First-principles data

compound, space group, system, method, remark, result, experiment
Cu₄BaSbP₂, "P4/mmm, tetragonal", -, DFT (r2SCAN), -, absorption cross section per unit volume of a small sphere in water from 400 to 700 nm 19 μm²/μm³; absorption cross section per unit volume of a small sphere in water from 700 to 1350 nm 11 μm²/μm³, -
CH6BeBr3P, Pc, -, r2SCAN+rVV10, -, NN C–H separation 1.09 Å; NN P–H separation 1.39 Å; NN Be–Br separation 2.13 Å, -
GaZnIrMn, "F4̄3m, cubic", -, DFT (r2SCAN), elastically unstable, elastic modulus c11 156 GPa; elastic modulus c12 172 GPa; elastic modulus c44 117 GPa, -
Cs₂SbBr₅Cl, "I4mm, tetragonal", -, r2SCAN+rVV10, -, Fermi-level density of states g(EF) in the presence of SOC 0.41 per eV per atom, -
Fe₄N, "P312, trigonal", -, DFT-PBEsol, -, E_f -0.1 eV atom⁻¹, "Fe4N (Pm-3m): formation enthalpy = -10.7 kJ/mol, or -0.0222 eV/atom (298 K)"
potarite (PdHg), P4/mmm, -, DFT (r2SCAN), -, real permittivity ε′ at 633 nm -2.4; imaginary relative permittivity (2nk) at 633 nm 13, -
In₄ZnN₄S, "R3m, rhombohedral", "+2% biaxial strain in the (0001) plane, other dimensions held", DFT-PBEsol, -, frequency of the lowest Γ-point optical mode (negative values denote imaginary frequencies) 44.47 cm^-1, -
β-CuPd, -, "Pt-on-Cu substitution (Pt_{Cu}), 1 in 16", hybrid DFT (HSE06), -, energy of substitution 0.8 eV, -
InMgLiO₃, "Imm2, orthorhombic", -, hybrid DFT (HSE06), -, calculated band gap Eg 4.2 eV, -
SrPd4AlSn2, R-3m, -, DFT (r2SCAN), -, volume per atom 20 Å3/atom, -
Ge₂SiAs₃, "C2/m, monoclinic", "As vacancy defect (Vac_{As}), site 4i at 0.34 0 0.95", r2SCAN+rVV10 with HSE06 band edges, -, emission linewidth at 300 K for electron capture by the 0 charge state 0.27 eV, -
InIr₈Y₃, "R3m, rhombohedral", -, DFT (r2SCAN), -, real permittivity ε′ at 633 nm -13; imaginary relative permittivity (2nk) at 633 nm 42, -
FeTi₄P₆O₂₄, "P1̄, triclinic", at 600 K, r2SCAN+U, -, median mean free path (MFP) of heat-conducting phonons 2.9 nm; median group velocity of heat-carrying phonons 2.8 km s⁻¹; median heat-carrier lifetime 1.1 ps, -
SnPd₄Te₅, "C2/m, monoclinic", -, r2SCAN+rVV10, -, hyperbolic spectral bandwidth Δ(ħω) 0.00 eV; absorptive part ε2 of the interband dielectric function averaged from 800 to 2500 nm 33, -
Cr₂NiAg₂Se₆, "C2/m, monoclinic", -, DFT (r2SCAN), -, elastic modulus c11 117 GPa; elastic modulus c12 45.7 GPa; elastic modulus c13 46.6 GPa; elastic modulus c22 108 GPa; elastic modulus c23 40.6 GPa; elastic modulus c33 81.6 GPa, -
ZnPdZr₂, "P4/mmm, tetragonal", -, DFT (r2SCAN), -, mean Bader basin volume V_Bader of Zr 15.8 Å^3; mean Bader basin volume V_Bader of Pd 22.9 Å^3; mean Bader basin volume V_Bader of Zn 19.4 Å^3, -
C₁₆H₂₀CoMo₆N₆O₂₂, "P1̄, triclinic", -, r2SCAN+rVV10, "Some of its fitted couplings may be false, so none of these values can be relied on", Curie–Weiss temperature -0.060 K, -
AlB₂, "P6/mmm, hexagonal", -, hybrid DFT (HSE06), -, frequency of the lowest Γ-point optical mode (negative values denote imaginary frequencies) 301.9 cm^-1, -
NbSbO4, Pna21, "Te on Sb's site, in the growth that favours it most", r2SCAN with HSE06 band edges, -, defect formation energy at the valence band maximum (q = +1) -1.76 eV; defect formation energy at the valence band maximum (q = 0) 1.30 eV; defect formation energy at the valence band maximum (q = -1) 3.57 eV, -
Mn₄CrMo, "F4̄3m, cubic", -, DFT (r2SCAN), -, Cr NQCC (absolute value) 2.72 MHz; highest zero-field quadrupole resonance frequency of the Cr nuclei 1.39 MHz; electric field gradient Vzz at Mn 1.53 ×10²¹ V/m²; EFG asymmetry parameter η at the Mn site 0.83; Mn NQCC (absolute value) 12.2 MHz; highest zero-field quadrupole resonance frequency of the Mn nuclei 3.33 MHz, -
OII-HfO₂, -, "+2.4% biaxial strain in the (001) plane, other dimensions held", DFT-PBEsol, -, E_strained − E_unstrained 19.25 meV per atom; direction-averaged in-plane stress σip (positive for tension) 12.33 GPa, -
Fe13Ga3, Amm2, -, DFT (r2SCAN), -, elastic modulus c44 125 GPa; elastic modulus c55 25.5 GPa; elastic modulus c66 108 GPa, -
Mn₃Fe₂WP₆O₂₄, "P1, triclinic", -, r2SCAN+U, -, electron effective mass m* 12.00 m0, -
BiAlPd₂Hf₂, "I4̄2d, tetragonal", -, r2SCAN with spin–orbit coupling, "The undoped crystal's own electrons and holes change the coefficient by 10 μV/K or more up to 10¹⁹ per cm³ at 600 K and up to 10²⁰ at 900 K, and the second set's often at heavier doping and lower temperature too. Those values, of which some even have their sign reversed, hang on the gap, and on giving electrons and holes the same relaxation time. HSE06 gives these bands a gap of 0.56 eV", undoped thermopower S at 300 K with relaxation time inversely proportional to the DOS -702 uV/K; undoped thermopower S at 600 K with relaxation time inversely proportional to the DOS -341 uV/K; undoped thermopower S at 900 K with relaxation time inversely proportional to the DOS -229 uV/K, -